formula; symmetry; method; result
TiTaSi4; C2/m; DFT (r2SCAN); "cell volume 348.8 Å³; number of atoms in the cell 24; volume per atom 14.53 Å³"
BaVI4; P2/m; vdW-DF-cx; "cell volume 227.0 Å³; number of atoms in the cell 6; volume per atom 37.83 Å³"
GaInAu2Te4; #121; vdW-DF2; "cell volume 583.1 Å³; number of atoms in the cell 16; volume per atom 36.44 Å³"
Ir4ThNa2Si4; #139; DFT (r2SCAN); "cell volume (22 atoms) 400.0 Å³; volume per atom 18.18 Å³"
ReCl3; #166; rVV10; "cell volume (hexagonal axes) 1837 Å³; number of formula units Z 18; volume per atom 25.51 Å³"
GaPd6Y; #123; DFT-PBEsol; cell volume (Z = 1) 124.5 Å³
Sr5Au4; P21/c; DFT (r2SCAN); cell volume (18 atoms) 565.7 Å³
AuAgW10; #12; EAM (force field); "cell volume (24 atoms) 393.8 Å³; volume per atom 16.41 Å³"
ZrAl3; #123; DFT (LDA); "cell volume 68.80 Å³; number of formula units Z 1"
Ga4In5Cs3; #119; DFT (r2SCAN); "cell volume 750.0 Å³; number of formula units Z 2"
CrFe2O4; #36; r²SCAN+U; cell volume (Z = 4) 272.4 Å³
SrCaIr2Al6; Amm2; hybrid DFT (HSE06); "cell volume 402.6 Å³; number of atoms in the cell 20"
C3H5N4NaO6; #14; r²SCAN+rVV10; "cell volume 738.7 Å³; number of formula units Z 4"
Pd3B; P6322; DFT (r2SCAN); "cell volume 106.6 Å³; number of formula units Z 2; volume per atom 13.32 Å³"
Ac3GeS2; #71; DFT (r2SCAN); cell volume (Z = 2) 370.7 Å³
TaTlRb2Se4; #121; DFT (LDA); "cell volume 493.6 Å³; number of atoms in the cell 16"